{"compound": "AlGeS", "space_group": "R-3m", "system": "electrons", "method": "r²SCAN with spin–orbit coupling", "remark": "The undoped crystal's own electrons and holes change the coefficient by 10 μV/K or more up to 10¹⁸ per cm³ at 600 K and up to 10¹⁹ at 900 K, and the second set's often at heavier doping and lower temperature too. Those values hang on the gap, and on giving electrons and holes the same relaxation time. r2SCAN usually makes a gap too narrow. HSE06 gives these bands a gap of 0.78 eV", "maximum PF/τ at 600 K with a Seebeck coefficient of at least 100 μV/K in magnitude [×10¹⁰ W/(m K² s)]": 42}
{"compound": "elpasolite AlF₆K₂Li", "system": "conduction electrons", "method": "HSE06 with spin–orbit coupling", "maximum power factor divided by relaxation time at room temperature [×10¹⁰ W/(m K² s)]": 3.1, "maximum power factor divided by relaxation time at 600 K [×10¹⁰ W/(m K² s)]": 8.8, "maximum power factor divided by relaxation time at 900 K [×10¹⁰ W/(m K² s)]": 16}
{"compound": "cubic MoZn₇", "space_group": "Fm3̄m, cubic", "system": "hole carriers", "method": "r²SCAN with spin–orbit coupling", "remark": "The undoped crystal's own electrons and holes change the coefficient by 10 μV/K or more up to 10²¹ per cm³ at 300 K, up to 10²¹ at 600 K and up to 10²¹ at 900 K, and the second set's often at heavier doping and lower temperature too. Those values hang on the overlap, and on giving electrons and holes the same relaxation time. HSE06 gives these bands no gap", "maximum power factor divided by relaxation time at room temperature [×10¹⁰ W/(m K² s)]": 0.17, "maximum power factor divided by relaxation time at 600 K [×10¹⁰ W/(m K² s)]": 0.54, "maximum power factor divided by relaxation time at 900 K [×10¹⁰ W/(m K² s)]": 0.78}
{"compound": "huntite-type yttrium aluminium borate", "system": "hole carriers", "method": "HSE06 with spin–orbit coupling", "remark": "The holes are so heavy that they may hop rather than move in bands, which the calculation assumes", "maximum power factor divided by relaxation time at room temperature [×10¹⁰ W/(m K² s)]": 3.4, "maximum power factor divided by relaxation time at 600 K [×10¹⁰ W/(m K² s)]": 6.7, "maximum power factor divided by relaxation time at 900 K [×10¹⁰ W/(m K² s)]": 11}
{"compound": "cubic Al₃Ho", "space_group": "Pm3̄m, cubic", "system": "hole carriers", "method": "hybrid DFT (HSE06)", "maximum power factor divided by relaxation time at room temperature [×10¹⁰ W/(m K² s)]": 0.012, "maximum power factor divided by relaxation time at 600 K [×10¹⁰ W/(m K² s)]": 0.0032}
{"compound": "MgB2C2", "space_group": "Pnnm", "system": "holes", "method": "HSE06 with spin–orbit coupling", "maximum PF/τ at room temperature with a Seebeck coefficient of at least 100 μV/K in magnitude [×10¹⁰ W/(m K² s)]": 5.1, "maximum PF/τ at 600 K with a Seebeck coefficient of at least 100 μV/K in magnitude [×10¹⁰ W/(m K² s)]": 26}
{"compound": "cubic ordered InAs₀.₇₅P₀.₂₅", "space_group": "P4̄3m, cubic", "system": "hole carriers", "method": "r²SCAN with spin–orbit coupling", "remark": "The undoped crystal's own electrons and holes change the coefficient by 10 μV/K or more up to 10¹⁸ per cm³ at 600 K and up to 10¹⁹ at 900 K, and the second set's often at heavier doping and lower temperature too. Those values, of which some even have their sign reversed, hang on the gap, and on giving electrons and holes the same relaxation time. r2SCAN usually makes a gap too narrow. HSE06 gives these bands a gap of 0.57 eV", "maximum power factor divided by relaxation time at room temperature [×10¹⁰ W/(m K² s)]": 8.8, "maximum power factor divided by relaxation time at 600 K [×10¹⁰ W/(m K² s)]": 31, "maximum power factor divided by relaxation time at 900 K [×10¹⁰ W/(m K² s)]": 62}
{"compound": "orthorhombic Cl₃CuRb₂", "space_group": "Pnma, orthorhombic", "system": "hole carriers", "method": "r²SCAN with spin–orbit coupling", "remark": "The holes are so heavy that they may hop rather than move in bands, which the calculation assumes", "maximum power factor divided by relaxation time at room temperature [×10¹⁰ W/(m K² s)]": 9.8, "maximum power factor divided by relaxation time at 600 K [×10¹⁰ W/(m K² s)]": 14, "maximum power factor divided by relaxation time at 900 K [×10¹⁰ W/(m K² s)]": 15}
{"compound": "NiAs-type MgSe", "space_group": "P63/mmc", "system": "holes", "method": "HSE06 with spin–orbit coupling", "maximum power factor divided by relaxation time at room temperature [×10¹⁰ W/(m K² s)]": 8.7, "maximum power factor divided by relaxation time at 600 K [×10¹⁰ W/(m K² s)]": 25, "maximum power factor divided by relaxation time at 900 K [×10¹⁰ W/(m K² s)]": 47}
{"compound": "orthorhombic Ba₃CrO₆", "space_group": "Cmc2₁, orthorhombic", "system": "hole carriers", "method": "HSE06 with spin–orbit coupling", "maximum power factor divided by relaxation time at room temperature [×10¹⁰ W/(m K² s)]": 11, "maximum power factor divided by relaxation time at 600 K [×10¹⁰ W/(m K² s)]": 13, "maximum power factor divided by relaxation time at 900 K [×10¹⁰ W/(m K² s)]": 14}
{"compound": "rhombohedral Ag₃F₃O₃W", "space_group": "R3, rhombohedral", "system": "conduction electrons", "method": "r²SCAN with spin–orbit coupling", "maximum power factor divided by relaxation time at room temperature [×10¹⁰ W/(m K² s)]": 3.7, "maximum power factor divided by relaxation time at 600 K [×10¹⁰ W/(m K² s)]": 10, "maximum power factor divided by relaxation time at 900 K [×10¹⁰ W/(m K² s)]": 19}
{"compound": "orthorhombic CaSc₂O₄ (calcium scandium oxide)", "space_group": "Cmcm, orthorhombic", "system": "conduction electrons", "method": "r²SCAN with spin–orbit coupling", "maximum power factor divided by relaxation time at room temperature [×10¹⁰ W/(m K² s)]": 4.7, "maximum power factor divided by relaxation time at 600 K [×10¹⁰ W/(m K² s)]": 13, "maximum power factor divided by relaxation time at 900 K [×10¹⁰ W/(m K² s)]": 23}
{"compound": "rhombohedral stannous telluride", "system": "hole carriers", "method": "r²SCAN with spin–orbit coupling", "remark": "The undoped crystal's own electrons and holes change the coefficient by 10 μV/K or more up to 10¹⁸ per cm³ at 300 K, up to 10¹⁹ at 600 K and up to 10²⁰ at 900 K, and the second set's often at heavier doping and lower temperature too. Those values hang on the gap, and on giving electrons and holes the same relaxation time. r2SCAN usually makes a gap too narrow. HSE06 gives these bands a gap of 0.23 eV", "maximum power factor divided by relaxation time at room temperature [×10¹⁰ W/(m K² s)]": 30, "maximum power factor divided by relaxation time at 600 K [×10¹⁰ W/(m K² s)]": 90, "maximum power factor divided by relaxation time at 900 K [×10¹⁰ W/(m K² s)]": 150}
{"compound": "beta-AlCaF₆Na", "system": "hole carriers", "method": "HSE06 with spin–orbit coupling", "remark": "The holes are so heavy that they may hop rather than move in bands, which the calculation assumes", "maximum power factor divided by relaxation time at room temperature [×10¹⁰ W/(m K² s)]": 2.3, "maximum power factor divided by relaxation time at 600 K [×10¹⁰ W/(m K² s)]": 2.5, "maximum power factor divided by relaxation time at 900 K [×10¹⁰ W/(m K² s)]": 2.7}
{"compound": "orthorhombic Si₂Te", "space_group": "Cmcm, orthorhombic", "system": "hole carriers", "method": "HSE06 with spin–orbit coupling", "maximum PF/τ at 900 K with a Seebeck coefficient of at least 100 μV/K in magnitude [×10¹⁰ W/(m K² s)]": 22}
{"compound": "gunningite (ZnSO₄·H₂O)", "system": "conduction electrons", "method": "HSE06 with spin–orbit coupling", "maximum power factor divided by relaxation time at room temperature [×10¹⁰ W/(m K² s)]": 2.9, "maximum power factor divided by relaxation time at 600 K [×10¹⁰ W/(m K² s)]": 8.2, "maximum power factor divided by relaxation time at 900 K [×10¹⁰ W/(m K² s)]": 15}